Within r²SCAN+U, CoSb(PO4)2 (P-1) is found to have a M_tot per f.u. of 0.00 Bohr magnetons.
Within r²SCAN+rVV10, Rb2PdCl4 (P4/mmm) is found to have a total spin moment per formula unit of 0.00 μB.
Li2HfSe3 (C2/m) was studied in r2SCAN meta-GGA, where its total spin moment equals 0.00 μB/formula unit.
Within DFT-LDA, CrCoSeTe (P3m1) (remark: another spin order may be lower) is found to have a net moment per formula unit of 4.34 μB.
Within r²SCAN+U, β-CoSO4 is found to have a magnetic moment per formula unit of 0.00 μB.
Within r2SCAN meta-GGA, In5Mo2S4 (R-3m) is found to have a net magnetic moment of 0.00 μB per formula unit.
K2Co3F8 (C2/m) was studied in r²SCAN+U, where its M_tot per f.u. equals 9.00 Bohr magnetons.
Within HSE06 hybrid DFT, Ca2Mn2VO8 (C2) (remark: another spin order may be lower) is found to have a total magnetic moment per formula unit of 7.00 μB.
Within r²SCAN+rVV10, YZr2Te3 (Amm2) (remark: the magnetic order is undecided) is found to have a total magnetic moment of 0.80 μB/formula unit.
NaSbSe2 (R-3m) was studied in r²SCAN+rVV10, where its magnetic moment equals 0.00 μB per formula unit.
WFe2Zn (P4/mmm) was studied in DFT (PBEsol) (remark: another spin order may be lower), where its magnetic moment equals 2.50 μB per formula unit.
Within optB88-vdW, Sr2TiRuO6 (P4/mmm) (remark: other calculations of this phase find no net moment) is found to have a total magnetic moment of 0.67 μB per formula unit.
Within HSE06+D3(BJ), ZrTa2VS8 (P2/m) (remark: another spin order may be lower) is found to have a total magnetic moment of 1.87 μB per formula unit.
LaCo2Ge2 (I4/mmm) was studied in r2SCAN meta-GGA, where its magnetic moment equals 0.00 μB per formula unit.
Na2SO4 (I-4) was studied in r2SCAN meta-GGA, where its net magnetic moment equals 0.00 μB/formula unit.
Within WC, Fe2Ga3 (P-3m1) (remark: other calculations of this phase find no net moment) is found to have a magnetic moment of 3.87 μB/formula unit.
NbNiP2 (Pnma) was studied in r2SCAN meta-GGA, where its total magnetic moment equals 0.00 μB per formula unit.
Na6Cu9(PO4)8 (P-1) was studied in r²SCAN+U, where its total spin moment per formula unit equals 1.00 μB.
Within r²SCAN+U, BiCo3O8 (C2/m) is found to have a total magnetic moment of 0.00 μB per formula unit.
scheelite-type SrWO4 was studied in r²SCAN+rVV10, where its magnetic moment equals 0.00 μB/formula unit.
Nb6GaCo (Pm-3) was studied in PBEsol+SOC (remark: other calculations of this phase find no net moment), where its magnetic moment equals 0.66 μB per formula unit.
Within HSE06 hybrid DFT, Zn15Pb2Ge13Si2As32 (P-4) is found to have a net moment per formula unit of 0.00 μB.
Ac2CdO2S2 (P-4m2) was studied in r2SCAN meta-GGA, where its total magnetic moment per formula unit equals 0.00 μB.
LaNi4Ru (Cmmm) was studied in r2SCAN meta-GGA, where its total magnetic moment per formula unit equals 3.15 μB.
Within r2SCAN meta-GGA, Y2CuHfO6 (Pbcn) is found to have a magnetic moment per formula unit of 0.00 μB.
Within DFT-LDA, CoP2O6 (P-31m) (remark: not the ground state) is found to have a total spin moment per formula unit of 3.00 μB.
Mg6Zn7 (R-3m) was studied in r2SCAN meta-GGA, where its net magnetic moment equals 0.00 μB per formula unit.
Within r2SCAN meta-GGA, SrPb (Cmcm) is found to have a total spin moment of 0.00 μB per formula unit.
Zn4BeO5 (R-3m) was studied in r2SCAN meta-GGA, where its total magnetic moment per formula unit equals 0.00 μB.
KTiF5 (Ima2) was studied in r2SCAN meta-GGA, where its total spin moment per formula unit equals 0.00 μB.
Within r²SCAN+rVV10, BaBe3O4 (P-62c) is found to have a M_tot per f.u. of 0.00 Bohr magnetons.
wurtzite CdTe (P63mc) was studied in r²SCAN+rVV10, where its total spin moment equals 0.00 μB per formula unit.